amorphous Si0.1C0.9 (mass density 3.299 g cm⁻³) | r²SCAN+rVV10 (remark: a learned potential made the glass; the glass is under strong stress; this method failed its lab check; its conductivities tend to be low) | diffuson thermal conductivity (Allen-Feldman) at 300 K: 1.73 W/m·K | thermal diffusivity α at 300 K: 0.813 mm²/s
amorphous Sb60Te40 | r²SCAN+rVV10 (remark: a learned potential made the glass; this method failed its lab check; its conductivities tend to be low) | diffuson thermal conductivity (Allen-Feldman) at 300 K: 0.167 W/m·K | thermal diffusivity α at 300 K: 0.141 mm²/s
amorphous Se73Sn15Ge12 | r²SCAN+rVV10 (remark: a learned potential made the glass; this method failed its lab check; its conductivities tend to be low) | diffuson thermal conductivity (Allen-Feldman) at 300 K: 0.139 W/m·K | thermal diffusivity α at 300 K: 0.108 mm²/s
amorphous Hf58Zr23La19 oxide | r²SCAN+rVV10 (remark: a learned potential made the glass; this method failed its lab check; its conductivities tend to be low) | diffuson thermal conductivity (Allen-Feldman) at 300 K: 0.794 W/m·K | thermal diffusivity α at 300 K: 0.330 mm²/s
amorphous SiO2–GeO2–MgO (56 mol% SiO2, 24 mol% GeO2, 20 mol% MgO) | r²SCAN+rVV10 (remark: a learned potential made the glass; this method failed its lab check; its conductivities tend to be low) | diffuson thermal conductivity (Allen-Feldman) at 300 K: 0.818 W/m·K | thermal diffusivity α at 300 K: 0.424 mm²/s
amorphous Al0.7Si0.14Hf0.09La0.07O1.26N0.24 | r²SCAN+rVV10 (remark: a learned potential made the glass; this method failed its lab check; its conductivities tend to be low) | diffuson thermal conductivity (Allen-Feldman) at 300 K: 1.10 W/m·K | thermal diffusivity α at 300 K: 0.474 mm²/s
amorphous Hf82Lu18 oxynitride with 50% N | r²SCAN+rVV10 (remark: a learned potential made the glass; this method failed its lab check; its conductivities tend to be low) | diffuson thermal conductivity (Allen-Feldman) at 300 K: 0.789 W/m·K | thermal diffusivity α at 300 K: 0.328 mm²/s
amorphous In2O3-SnO2-ZnO (molar ratio 22.7:41.7:35.6) | r²SCAN+rVV10 (remark: a learned potential made the glass; this method failed its lab check; its conductivities tend to be low) | diffuson thermal conductivity (Allen-Feldman) at 300 K: 0.793 W/m·K | thermal diffusivity α at 300 K: 0.312 mm²/s
amorphous Se47S34Sb19 | r²SCAN+rVV10 (remark: a learned potential made the glass; this method failed its lab check; its conductivities tend to be low) | diffuson thermal conductivity (Allen-Feldman) at 300 K: 0.140 W/m·K | thermal diffusivity α at 300 K: 0.105 mm²/s
amorphous Hf0.7Al0.3O1.08N0.51 | r²SCAN+rVV10 (remark: a learned potential made the glass; this method failed its lab check; its conductivities tend to be low) | diffuson thermal conductivity (Allen-Feldman) at 300 K: 0.808 W/m·K | thermal diffusivity α at 300 K: 0.325 mm²/s
amorphous Al2O3-ZrO2-Ta2O5 (molar ratio 72.6:23:4.4) | r²SCAN+rVV10 (remark: a learned potential made the glass; this method failed its lab check; its conductivities tend to be low) | diffuson thermal conductivity (Allen-Feldman) at 300 K: 1.27 W/m·K | thermal diffusivity α at 300 K: 0.507 mm²/s
amorphous Ge44Se35Te21 | r²SCAN+rVV10 (remark: a learned potential made the glass; this method failed its lab check; its conductivities tend to be low) | diffuson thermal conductivity (Allen-Feldman) at 300 K: 0.169 W/m·K | thermal diffusivity α at 300 K: 0.123 mm²/s
amorphous Se53Ge22As14Te11 | r²SCAN+rVV10 (remark: a learned potential made the glass; this method failed its lab check; its conductivities tend to be low) | diffuson thermal conductivity (Allen-Feldman) at 300 K: 0.139 W/m·K | thermal diffusivity α at 300 K: 0.110 mm²/s
amorphous SnO2–ZnO–Al2O3–Ga2O3 (47.3 mol% SnO2, 34.3 mol% ZnO, 10.7 mol% Al2O3, 7.7 mol% Ga2O3) | r²SCAN+rVV10 (remark: a learned potential made the glass; this method failed its lab check; its conductivities tend to be low) | diffuson thermal conductivity (Allen-Feldman) at 300 K: 0.813 W/m·K | thermal diffusivity α at 300 K: 0.318 mm²/s
amorphous La71Ti15Y14 oxide | r²SCAN+rVV10 (remark: a learned potential made the glass; this method failed its lab check; its conductivities tend to be low) | diffuson thermal conductivity (Allen-Feldman) at 300 K: 0.761 W/m·K | thermal diffusivity α at 300 K: 0.353 mm²/s
amorphous ZnO–In2O3–Al2O3 (65.8 mol% ZnO, 26.2 mol% In2O3, 8.1 mol% Al2O3) | r²SCAN+rVV10 (remark: a learned potential made the glass; this method failed its lab check; its conductivities tend to be low) | diffuson thermal conductivity (Allen-Feldman) at 300 K: 0.731 W/m·K | thermal diffusivity α at 300 K: 0.287 mm²/s